Calculated properties

Na3GaF6 (No. 14) | r2SCAN | phonon entropy at 50 K: 19 J/(mol K) | phonon entropy at 100 K: 70 J/(mol K) | phonon entropy at 200 K: 173 J/(mol K) | phonon entropy at 298 K: 253 J/(mol K) | phonon entropy at 600 K: 414 J/(mol K) | phonon entropy at 1000 K: 538 J/(mol K)
Fe4S2TeSe (No. 99) | PBEsol+DMFT | γ: 16.224 mJ/(mol K²)
Zr6In5Sn (No. 71) | r2SCAN | E_hull: 32 meV per atom | atomization energy per atom: 4.56 eV/atom | DOS at EF: 0.50 per eV per atom | bare Sommerfeld coefficient: 14.3 mJ/(mol K²) | volumetric mass density: 7.80 g cm⁻³ | formation energy E_f calculated with spin–orbit coupling (SOC): -0.447 eV/atom
Mg3Rh4Ga (No. 166) | r2SCAN | E_hull: 0.0 meV per atom | atomization energy per atom: 4.32 eV/atom | DOS at EF: 0.39 per eV per atom | bare Sommerfeld coefficient: 7.36 mJ/(mol K²) | volumetric mass density: 8.04 g cm⁻³
LuCuCoP2 (No. 22) | PBEsol+DMFT | γ: 4.375 mJ/(mol K²)
Zr2HfNbSi4Bi4 (No. 107) | PBEsol+DMFT | γ: 11.60 mJ/(mol K²)
Ca2Ir4SnGe3 (No. 115) | r2SCAN | E_hull: 47 meV per atom | atomization energy per atom: 5.39 eV/atom | DOS at EF: 0.40 per eV per atom | bare Sommerfeld coefficient: 9.5 mJ/(mol K²) | volumetric mass density: 10.51 g cm⁻³ | formation energy E_f calculated with spin–orbit coupling (SOC): -0.619 eV/atom
Ta2FeCoIr2Zn2 (No. 115) | r2SCAN | E_hull: 44 meV per atom | atomization energy per atom: 5.70 eV/atom | DOS at EF: 0.41 per eV per atom | bare Sommerfeld coefficient: 7.76 mJ/(mol K²) | volumetric mass density: 14.57 g cm⁻³ | formation energy E_f calculated with spin–orbit coupling (SOC): -0.394 eV/atom